* GdAlCl6 (space group C2): r²SCAN+rVV10 hole mass (at 18° from the normal to the ab plane) 1.4 m_e, hole mass (at 18° from a) 7.4 m_e, hole mass (along b) 15 m_e